{"compound": "Ag3Cr", "space_group": "Pm-3m", "method": "r²SCAN+SOC", "remark": "another spin order may be lower", "total spin moment [μB/formula unit]": 4.63}
{"compound": "HfRbF5", "space_group": "P21/c", "method": "r²SCAN+rVV10", "magnetic moment [μB per formula unit]": 0.00}
{"compound": "TiNiAgS3", "space_group": "P21/m", "method": "DFT-r2SCAN", "total magnetic moment per formula unit [μ_B]": 0.8}
{"compound": "V2RaH6", "space_group": "Fd-3m", "method": "DFT-r2SCAN", "net magnetic moment [μB per formula unit]": 0.00}